First-principles data

Formula & Symmetry & Theory & Harmonic heat capacity at 298 K by a learned potential [J/(mol K)] \\
\hline
PtIn2Se5 & I-4m2 & PET-MAD, harmonic, at constant volume, on a structure that the potential relaxed and DFT didn't & 191.2 \\
Ba2SnGeO6 & P2_12_12_1, No. 19 & PET-MAD, harmonic, at constant volume, on a structure that the potential relaxed and DFT didn't & 198 \\
Ta5Ge & P-3c1 & PET-MAD, harmonic, at constant volume, on a structure that the potential relaxed and DFT didn't & 144.0 \\
Cs2Ba2OTe2 & I4/mmm, No. 139 & a learned potential, harmonic, at constant volume, without any electrons' part, on a structure that the potential relaxed and DFT didn't & 170.1 \\
Ti2NbAl2 & P21/m & PET-OMat, harmonic, at constant volume, on a structure that the potential relaxed and DFT didn't & 112.5 \\
Ta3W2B5 & Cmcm & a learned potential, harmonic, at constant volume, on a structure that the potential relaxed and DFT didn't & 186 \\
Sc2SbTe5 & C2/m, No. 12 & PET-MAD, harmonic, at constant volume, on a structure that the potential relaxed and DFT didn't & 193.6 \\
SrCuS2O6 & P2_1, No. 4 & PET-OMat, harmonic, at constant volume, on a structure that the potential relaxed and DFT didn't & 176 \\
La2CoTiS5 & Cmc2_1, No. 36 & PET-OMat, harmonic, at constant volume, on a structure that the potential relaxed and DFT didn't & 206.1 \\
GeIr2O7 & P4_2/mnm, No. 136 & PET-OMat, harmonic, at constant volume, on a structure that the potential relaxed and DFT didn't & 181 \\
Sc2SnO5 & C2/c, No. 15 & PET-MAD, harmonic, at constant volume, on a structure that the potential relaxed and DFT didn't & 151.2 \\
Ba2SmMgN3 & C2/m, No. 12 & PET-OMat, harmonic, at constant volume, on a structure that the potential relaxed and DFT didn't & 152.6 \\